Computed values

ordered Ga$_{0.5}$Al$_{0.5}$N in Pmmn, (100) biaxial strain, ε = -1%
functional: PBEsol on HSE06 bands+SOC
300 K electron mobility averaged over x, y and z: 557.4 cm²/Vs
mean mobility of electrons parallel to the strained plane at room temperature: 558.5 cm²/Vs
300 K electron mobility, perpendicular to the plane of strain: 555.1 cm²/Vs
lab value: Ga0.5Al0.5N (alloy, P63mc): electron mobility = 74 cm²/(V s) (film, 4.4e+18 carriers per cm³, n-type, Si-In co-doped)

tungsten ditelluride (WTe$_{2}$) in R3m
functional: PBEsol on HSE06 bands+SOC
300 K electron mobility averaged over x, y and z: 202.4 cm²/Vs
basal-plane electron mobility at room temperature: 215.0 cm²/Vs
c-axis electron mobility μ$_{n}$ (300 K): 177.2 cm²/Vs
mean mobility of electrons parallel to the strained plane at room temperature: 215.0 cm²/Vs
300 K electron mobility, perpendicular to the plane of strain: 177.1 cm²/Vs
isotropically averaged hole mobility (T = 300 K): 525.7 cm²/Vs

TiGe$_{3}$C$_{4}$ in P3m1
functional: PBEsol on HSE06 bands+SOC
300 K electron mobility averaged over x, y and z: 186.5 cm²/Vs
basal-plane electron mobility at room temperature: 279.3 cm²/Vs
c-axis electron mobility μ$_{n}$ (300 K): 0.904 cm²/Vs
isotropically averaged hole mobility (T = 300 K): 130.5 cm²/Vs
hole mobility perpendicular to the c axis at room temperature: 186.7 cm²/Vs
out-of-plane (c-axis) hole mobility at room temperature: 18.21 cm²/Vs

ordered Sc$_{0.5}$Al$_{0.5}$N in C2/m
functional: PBEsol on HSE06 bands+SOC
300 K electron mobility averaged over x, y and z: 283.1 cm²/Vs
electron mobility along the stress direction at room temperature: 333.9 cm²/Vs
mean electron mobility transverse to the applied stress at room temperature: 257.6 cm²/Vs
isotropically averaged hole mobility (T = 300 K): 193.5 cm²/Vs
hole mobility parallel to the applied stress at room temperature: 151.3 cm²/Vs
300 K mobility of holes averaged over directions perpendicular to the stress: 214.5 cm²/Vs